DFT results

Calculations on SrNb₄O₈ (Cm) with DFT (r2SCAN) yield a resistivity times mean free path along worst axis of 115 ×10⁻¹⁶ Ω m².

With DFT (r2SCAN), we obtain for Ba5Sr4 (I4/mmm) a resistivity times mean free path along worst axis of 77.8 ×10⁻¹⁶ Ω m² and a spin polarisation of current of 30 %.

Calculations on Sc₂MgGeC (P4/mmm) with DFT (r2SCAN) yield a resistivity times mean free path along worst axis of 85.7 ×10⁻¹⁶ Ω m².

Calculations on Au₄SnGe₂ (C2/m) with DFT (r2SCAN) yield a resistivity times mean free path along worst axis of 29.6 ×10⁻¹⁶ Ω m².

With DFT (r2SCAN), we obtain for Hf3Au2Ga4 (C2/m) a resistivity times mean free path along worst axis of 26.0 ×10⁻¹⁶ Ω m².

Calculations on Ba₇PtAg₄ (Cm) with DFT (r2SCAN) yield a resistivity times mean free path along worst axis of 55.1 ×10⁻¹⁶ Ω m².

Calculations on Pd₆AuH₃ (P1) with DFT (r2SCAN) yield a resistivity times mean free path along worst axis of 14.3 ×10⁻¹⁶ Ω m².

With DFT (r2SCAN), we obtain for Co₄Pt (I4/m) a resistivity times mean free path along worst axis of 8.13 ×10⁻¹⁶ Ω m² and a spin polarisation of current of 51 %.

With DFT (r2SCAN), we obtain for Sr3Si5 (Cmcm) a resistivity times mean free path along worst axis of 38.4 ×10⁻¹⁶ Ω m².

Calculations on Ta₄NiIr (I422) with DFT (r2SCAN) yield a resistivity times mean free path along worst axis of 15.0 ×10⁻¹⁶ Ω m².

Calculations on Mg₃Pd (Cmcm) with DFT (r2SCAN) yield a resistivity times mean free path along worst axis of 14.5 ×10⁻¹⁶ Ω m².

With DFT (r2SCAN), we obtain for CaAg2InF8 (P2/m) a resistivity times mean free path along worst axis of 528 ×10⁻¹⁶ Ω m² and a spin polarisation of current of -100 %.